Calculated properties

With PBEsol, we obtain for Hg4Cd2Se3Te3 (P3m1) a cell volume of 378.5 Å³ and a number of formula units Z of 1.
Calculations on Rh2FeMg (Fm-3m) with r2SCAN yield a unit cell volume (16 atoms) of 221.8 Å³.
Calculations on TlLiC (F-43m) with PBEsol yield a cell volume (12 atoms) of 167.8 Å³.
With PBEsol, we obtain for Sc2GeTe (R-3m) a cell volume V (hexagonal axes, 12 atoms) of 269.2 Å³.
Calculations on Nd2ZnIrO6 (P21/c) with r2SCAN yield a unit cell volume (20 atoms) of 245.4 Å³.
With rev-vdW-DF2, we obtain for Ti2As (P-62m) a unit cell volume of 144.6 Å³ and a number of atoms in the cell of 9.
Calculations on beta-Ga2O3 with r2SCAN yield a cell volume V of 210.0 Å³, a number of atoms in the cell of 20 and a volume per atom of 10.50 Å³.
Calculations on Na2RuNbO6 (P21/c) with r2SCAN yield a conventional cell volume (Z = 2) of 225.4 Å³.
Calculations on V2Te2O7F2 (P-1) with r2SCAN+rVV10 yield a unit cell volume (Z = 1) of 165.2 Å³.
With PET-OMat-S (machine-learned potential), we obtain for CeNiAl4 (Cmcm) a unit cell volume of 424.2 Å³ and a number of formula units Z of 4.
Calculations on BaTe2O6 (Cmcm) with r2SCAN yield a unit cell volume of 530.6 Å³ and a number of formula units Z of 4.
Calculations on SnCu3O5 (Pna2_1) with r2SCAN+U yield a volume of the unit cell of 397.4 Å³ and a number of atoms in the cell of 36.